CrO(OH) (Pmn2₁) by GGA-PBE => unit cell volume (8 atoms) 63.44 Å³, volume per atom 7.930 Å³
CuClBr (Cm) by PBE+D3(BJ) => unit cell volume 137.1 Å³, number of atoms in the cell 6, volume per atom 22.86 Å³
AgZn₄Al₅ (C2/m) by r²SCAN => volume of the unit cell (Z = 2) 312.2 Å³
orthorhombic MgSiN₂ (Pna2₁) by PET-OMAD-S (machine-learned potential) => unit cell volume (16 atoms) 170.8 Å³
ordered RhBiSe₀.₇₅S₀.₂₅ (R3) by GGA-PBEsol => unit-cell volume (hexagonal axes) 729.3 Å³, number of atoms in the cell 36
PdGeSe (P2₁3) by r²SCAN+rVV10 => unit cell volume (12 atoms) 222.0 Å³, volume per atom 18.50 Å³
CuPdNi2Ge2 (P4mm) by r²SCAN+rVV10 => unit cell volume 79.32 Å³, number of atoms in the cell 6
AgI (I4/mmm) by r²SCAN+rVV10 => unit cell volume 367.8 Å³, number of formula units Z 6
Bi2WO6 (Pca21) by HSE06+D3 => cell volume 477.4 Å³, number of formula units Z 4, volume per atom 13.26 Å³
Mn2ZnAl2Si2 (I4/mmm) by r²SCAN => cell volume V 171.5 Å³, number of atoms in the cell 14
S (P3121) by GGA-PBE (remark: doubtful) => unit cell volume (3 atoms) 103.1 Å³, volume per atom 34.36 Å³
MgPbHfTiO₆ (F4̄3m) by AM05 => unit cell volume (Z = 4) 504.9 Å³